NbW4Ir5 (P4/mmm, No. 123); r2SCAN (remark: metallic, and in good metals electrons carry most of the heat); K/G: 1.82; longitudinal sound velocity: 5.47 km s⁻¹; shear-wave speed cs: 3.08 km s⁻¹; average speed of sound: 3.43 km s⁻¹; Debye temp.: 413 K; lower limit of lattice thermal conductivity: 1.1 W/(m K)
Ca4N2Se (Cmcm); PBEsol; incompressibility: 68 GPa
Y2AgGa (Fm-3m); r2SCAN; real permittivity ε′ at 633 nm: -1.8; imaginary part of the dielectric constant at a wavelength of 633 nm: 17
TaMo2 (P4/mmm, No. 123); r2SCAN; a-axis lattice constant: 3.193 Å; c-axis lattice parameter: 9.595 Å; crystallographic density Dx: 12.66 g/cm3; mean nearest-neighbour (NN) spacing: 2.754 Å; shortest nearest-neighbor distance: 2.737 Å
La2VIr3Ge4 (P-4m2); r2SCAN; absolute value of the spin moment μS at the V site (SOC included): 2.11 μB
Zr2Ni3AgAl2 (P3m1, No. 156); r2SCAN; ΔEf: -0.50 eV atom⁻¹
Co3In2Sn2 (Immm, No. 71), (010) facet; r2SCAN; work function Φ: 4.41 eV
B2 NiGa (Pm-3m); PBE+D3; a-axis lattice constant: 2.882 Å; vs experimental value: a = 2.87 Å (B2)
Sc3PdAu2 (P4/mmm); r2SCAN; CIELAB lightness L*: 66; a*: 17; colour coordinate b*: 17; C* value in CIELAB color space: 24
Fe3Ti(PO4)6 (R3, No. 146); r2SCAN+U; net magnetic moment μ: 0.59 μ_B/atom
Cu3TiO4 (C2/m, No. 12); r2SCAN+U; distance to the convex hull: 20 meV per atom; crystallographic density Dx: 5.29 g/cm3
BaPbP2O7 (Pnma); r2SCAN shifted to the HSE06 gap; refractive index along the a axis at 589 nm: 1.74; refractive index along the b axis at 589 nm: 1.75; refractive index along the c axis at 589 nm: 1.75
HfZrSi2C4 (P3m1, No. 156); PBEsol; ΔEf: -0.07 eV atom⁻¹
NaCeSn (P63/mmc); r2SCAN; 5d-projected local density of states at the Fermi level per eV per cerium atom: 0.19; 4f-projected local density of states at the Fermi level per eV per cerium atom: 0.11; 5s-projected local density of states at the Fermi level per eV per tin atom: 0.001; 5p-projected local density of states at the Fermi level per eV per tin atom: 0.074
PtNiSi2 (Pmn21, No. 31); HSE06; computed electronic band gap: 0.00 eV
Co2Pt (I4/mmm, No. 139); r2SCAN; ρλ along the worst axis: 9.94 ×10⁻¹⁶ Ω m²; spin polarization of the current: 39 %